Computed values

We ran DFT (PBEsol) on trigonal NiFe$_{2}$Mn (P3m1) (remark: another spin order may be lower) and found that its net moment is 1.24 μB per formula unit. When Ca5V2Bi6 (Pbam) is calculated with DFT (PBE) (remark: another spin order may be lower), the net moment is 3.50 μB per formula unit. When ScOI (P4/nmm) is calculated with r2SCAN+rVV10, the net moment is 0.00 μB per formula unit. When Ni2KRb2F7 (#139) is calculated with PBE+U, the net moment is 0.00 μB per formula unit. When hexagonal Pd$_{6}$Ge$_{2}$P (P$\bar{6}$) is calculated with DFT (r2SCAN), the net moment is 0.00 μB per formula unit. When cubic InMnCo$_{2}$ (Fm$\bar{3}$m) is calculated with DFT (r2SCAN) (remark: the magnetic order is undecided), the net moment is 0.00 μB per formula unit. When triclinic Al$_{2}$Na$_{2}$Te$_{3}$S (P1) is calculated with r2SCAN+rVV10, the net moment is 0.00 μB per formula unit. When CoNi2Ga (P4/mmm) is calculated with r2SCAN+SOC, the net moment is 2.15 μB per formula unit. When orthorhombic Ni$_{9}$FeY$_{2}$ (Cmmm) is calculated with DFT (r2SCAN), the net moment is 6.14 μB per formula unit. We ran DFT (r2SCAN) on monoclinic ReNa$_{5}$O$_{6}$ (C2/m) and found that its net moment is 0.00 μB per formula unit. When hexagonal MnB$_{2}$ (P6/mmm) is calculated with DFT-LDA (remark: not the ground state), the net moment is 1.70 μB per formula unit. We ran DFT (r2SCAN) on orthorhombic NiPt (Pmmn) and found that its net moment is 1.24 μB per formula unit. We ran r2SCAN+U+rVV10 on monoclinic VTl$_{3}$Cl$_{6}$ (P2$_{1}$/c) and found that its net moment is 2.0 μB per formula unit. We ran r2SCAN+rVV10 on LiPrIn2 (Fm-3m) (remark: 4f moments left out) and found that its net moment is 0.00 μB per formula unit. When TlCrOsO6 (P312) is calculated with hybrid DFT (HSE06) (remark: other calculations of this phase find no net moment), the net moment is 3.00 μB per formula unit. When tetragonal AlZn$_{2}$CuTe$_{4}$ (I$\bar{4}$2m) is calculated with r2SCAN+rVV10, the net moment is 0.00 μB per formula unit. We ran DFT (PBEsol) on MgPt2Be2 (P42/mnm) and found that its net moment is 0.00 μB per formula unit. We ran AM05 on tetragonal ZnNiPt$_{2}$ (I4/mmm) and found that its net moment is 0.95 μB per formula unit. We ran DFT (r2SCAN) on orthorhombic NaN$_{5}$ (Amm2) and found that its net moment is 0.00 μB per formula unit. When monoclinic AsF (P2$_{1}$) is calculated with r2SCAN+rVV10, the net moment is 0.00 μB per formula unit. When cubic AlRuSr$_{2}$O$_{6}$ (Fm$\bar{3}$m) is calculated with WC (remark: not the ground state), the net moment is 2.51 μB per formula unit. We ran hybrid DFT (HSE06) on cubic Al$_{3}$GaP$_{4}$ (P$\bar{4}$3m) and found that its net moment is 0.00 μB per formula unit. When Na2IrO3 (C2/m) is calculated with DFT (PBE), the net moment is 1.03 μB per formula unit. We ran vdW-DF3-opt2 on orthorhombic Ta$_{3}$RuSe$_{8}$ (Imm2) and found that its net moment is 0.00 μB per formula unit.